DFT results

Rb4I3BrF4 (space group Amm2, #38), +1% strain applied along the [001] axis by MACE-MPA-0+D3(BJ) (machine-learned potential) -> energy difference ΔE with respect to the unstrained lattice 0.534 meV/atom, applied uniaxial stress (σ > 0 for tension) 0.521 GPa
melt-quenched amorphous La2O3, point defect F_{i}, arithmetic mean over sites by HSE06 (remark: this method failed its lab check; a learned potential made the glass) -> E(0/-) - E_VBM 0.75 eV, E_CBM - E(0/-) 4.01 eV
NaCd2AlO4 (space group I-42m) by r2SCAN -> distance to the convex hull 65 meV/atom, E_coh 4.24 eV/atom, ρ 5.00 g/cm³
Y3Rh2AgIn3 (space group P-62m, #189) by r2SCAN -> a-axis plasma energy 3.5 eV, c-axis plasma frequency 5.3 eV
SrAg2O4 (space group I4_1/a, #88) by r2SCAN -> vibrational free energy at 50 K 59 meV/atom, vibrational free energy at 100 K 57 meV/atom, vibrational free energy at 200 K 46 meV/atom, vibrational free energy at 298 K 27 meV/atom, vibrational free energy at 600 K -69 meV/atom, vibrational free energy at 1000 K -252 meV/atom
B11 TiAg by r2SCAN -> 400–700 nm absorption cross section per volume of a sphere in water in the small-particle limit 15 μm²/μm³, 700–1350 nm absorption cross section per volume of a sphere in water in the small-particle limit 4.1 μm²/μm³
Sc2Ir3Rh3B4 (space group P2/m, #10), point defect Au_{Rh} (site 1 of 3), 1 of 6 replaced by HSE06 (remark: doubtful: it includes the strain energy of another functional's geometry) -> energy of substitution 2.28 eV
Na2Cu4S3 (space group C2/m, #12) by r2SCAN -> elastic stiffness constant C44 21.5 GPa, elastic stiffness constant C55 25.5 GPa, elastic stiffness constant C66 16.8 GPa, elastic stiffness constant C15 -6.6 GPa, elastic stiffness constant C25 2.2 GPa, elastic stiffness constant C35 0.4 GPa